First-principles data

Calculations on Y5Cu3 (101) (space group No. 123) (terminated by Cu over Y and, on the other side, terminated by Cu over Cu) with r2SCAN meta-GGA yield a mean surface energy γ of 1.33 J/m^2 and a mean direction-averaged surface stress (tensile positive) of 0.5 N/m. Calculations on NH4CsF2 (space group No. 62) with r2SCAN meta-GGA yield a C44 of 10.1 GPa, a C55 of 7.2 GPa and a C66 of 7.3 GPa. With r2SCAN+rVV10, we obtain for La4GeSb2 (space group No. 122) a number of 5d electrons per lanthanum atom in filled states of 2.1, a DOS-weighted average of E − EF over occupied La 5d states of -2.09 eV, a number of 4f electrons per lanthanum atom in filled states of 0.1, a DOS-weighted average of E − EF over occupied La 4f states of -1.59 eV, a number of 4s electrons per germanium atom in filled states of 1.4 and a DOS-weighted average of E − EF over occupied Ge 4s states of -7.81 eV. With r2SCAN+rVV10, we obtain for Ca3ScTe4 (space group No. 65) a bulk modulus −V(∂P/∂V) of 47.0 GPa. Calculations on SrGa2Te4 (space group No. 66) with r2SCAN+rVV10 yield a shear modulus of elasticity of 18 GPa and a modulus of elasticity in tension of 44 GPa. With PET-OMat-S (machine-learned potential), we obtain for CrZr2NbN4 (space group No. 119) a G_VRH of 104.3 GPa, a Hill-averaged Young's modulus of 276.4 GPa, an elastic stiffness c11 of 490.0 GPa, an elastic stiffness c12 of 147.5 GPa, an elastic stiffness c13 of 145.7 GPa and an elastic stiffness c33 of 516.8 GPa. Calculations on a substitutional sulfur impurity at the nitrogen site (site 2 of 2) in Ti4AlN3 MAX phase (16.7% S doping) with r2SCAN meta-GGA yield an a of 3.021 Å, a lattice parameter c of 24.19 Å, an average of the 6 shortest interatomic distances from the doping site of 2.460 Å and a relative variation of the volume per atom of 6.191 %. With GLLB-SC, we obtain for Ga3AlN4 (space group No. 156) an electron band mass of 0.23 m₀. With r2SCAN meta-GGA, we obtain for Sr3Pd2Ag4 (space group No. 12) a Vzz(Pd) of 5.51 ×10²¹ V/m², an EFG asymmetry parameter η at the Pd site of 0.07, a Pd quadrupolar coupling constant CQ (absolute value) of 87.9 MHz and a highest nuclear quadrupole resonance frequency of palladium of 26.3 MHz. Calculations on MnFe5Ni6 (space group No. 12) with PET-OMat-S (machine-learned potential) yield a V/N of 11.3 Å^3/atom. With r2SCAN meta-GGA, we obtain for Zr5Si2Se2 (space group No. 64) a Zr-4d N(EF) per eV per Zr atom of 0.59, a Si-3p N(EF) per eV per Si atom of 0.083 and a Se-4p N(EF) per eV per Se atom of 0.087. Calculations on Ba3Zn3In2 (space group No. 63) with r2SCAN meta-GGA yield a Vzz(In) of -2.25 ×10²¹ V/m², an EFG asymmetry parameter η at the In site of 0.28, an In quadrupolar coupling constant CQ (absolute value) of 42.0 MHz and a highest nuclear quadrupole resonance frequency of indium of 6.96 MHz. With r2SCAN+rVV10, we obtain for Mg3ZrO5 (space group No. 12) a V/N of 9.8 Å^3/atom. With r2SCAN meta-GGA, we obtain for La7Pt5In6Ge3 (space group No. 174) an average Bader charge of La of 1.50 e, an average Bader charge of Pt of -1.49 e, an average Bader charge of In of -0.10 e and an average Bader charge of Ge of -0.82 e. Calculations on Sr6SnO8 (space group No. 225) with r2SCAN meta-GGA yield a mean linear expansion coefficient α at 1000 K of 11.7 ppm/°C and a mean linear expansion coefficient α at 1300 K of 11.8 ppm/°C. Calculations on Rb4PuO4 (space group No. 12) with r2SCAN+rVV10 yield a nearest-neighbour bond length d(Pu–O) of 1.97 Å and a nearest-neighbour bond length d(Rb–O) of 2.71 Å. With r2SCAN+D4, we obtain for BiSb3SeTe5 (space group Cm) an electron band mass of 0.12 m₀. With HSE06 hybrid DFT, we obtain for a sulfur self-interstitial in Mg3HgS4 (space group No. 31) (remark: further charges may be stable) an E(4+/2+) - E_VBM of 0.03 eV, an E_CBM - E(4+/2+) of 3.19 eV, an E(2+/0) - E_VBM of 0.90 eV, an E_CBM - E(2+/0) of 2.32 eV, an E(0/2-) - E_VBM of 2.90 eV and an E_CBM - E(0/2-) of 0.32 eV. Calculations on Sc2In3AlN6 (space group No. 12) with PET-OMAD-S (machine-learned potential) yield a lowest optical phonon frequency at Γ (imaginary shown as negative) of 110.6 cm⁻¹, a mean κ_lat (T = 300 K) of 5.997 W m⁻¹ K⁻¹ and a directionally averaged lattice thermal conductivity at 300 K without isotope scattering of 6.000 W m⁻¹ K⁻¹. Calculations on half-Heusler TiPtGe (space group F-43m) (at 15 GPa) with HSE06 hybrid DFT yield a V/N of 16.2 Å^3/atom. With r2SCAN with HSE06 band edges, we obtain for a missing tantalum atom in titanite-type CaAlTaO5 an E(4-/5-) - E_VBM of 3.15 eV and an E_CBM - E(4-/5-) of 2.40 eV. With r2SCAN meta-GGA, we obtain for La2Rh3InGe4 (space group No. 115) an imaginary part of the interband dielectric function at 3 eV of 11 and an imaginary part of the interband dielectric function at 5 eV of 8.9. Calculations on the 6H-SiC(000-1)–Gd interface with r2SCAN meta-GGA yield an areal energy density of the interface of 0.92 J/m^2. With r2SCAN meta-GGA, we obtain for hexagonal YGaO3 (11-20) (space group No. 185) (terminated by O over Ga3O5) a surface energy σ of 0.90 J/m^2. With r2SCAN meta-GGA, we obtain for LaYS3 (lanthanum yttrium sulfide) (space group No. 11) a C46 of -2.9 GPa. With r2SCAN meta-GGA, we obtain for Sr2PtSi3 (space group No. 191) a Vzz(Si) of -1.95 ×10²¹ V/m². With r2SCAN meta-GGA, we obtain for Hf2Co5ZnB2 (space group No. 127) a mean Hf Bader volume of 11.9 Å3, a mean Co Bader volume of 12.0 Å3, a mean Zn Bader volume of 12.4 Å3 and a mean B Bader volume of 8.2 Å3. Calculations on MnPdNiGa (100) (space group No. 119) (3.8 Å thin film) with r2SCAN+SOC yield a DOS near EF (about ±0.2 eV) of 0.492 states/eV per atom, a maximum spin magnetic moment on a single atom of 4.251 μB and a maximum absolute site-resolved orbital moment m_orb of 0.008 μB. Calculations on Sr3CaMg4 (space group P4/mmm) with r2SCAN meta-GGA yield a C11 of 29.9 GPa, a C12 of 17.9 GPa, a C13 of 17.7 GPa, a C33 of 30.8 GPa, a C44 of 22.4 GPa and a C66 of 22.2 GPa. With r2SCAN+SOC, we obtain for a neutral missing titanium atom (site 1 of 5) in Ti12PtIn3 (space group No. 123) (32-atom supercell, elemental reference states) (remark: doubtful: it includes the strain energy of another functional's geometry) an E_f of 1.05 eV. With HSE06 hybrid DFT, we obtain for Hf3PtSe7Te (space group No. 156) (remark: doubtful: it includes the strain energy of another functional's geometry) a ΔEf of -1.26 eV per atom. Calculations on Ba2Gd2Cu2Ti2O11 (space group Pmc21) with r2SCAN+U (remark: without LO-TO splitting) yield an ω_max(Γ) of 774 cm⁻¹.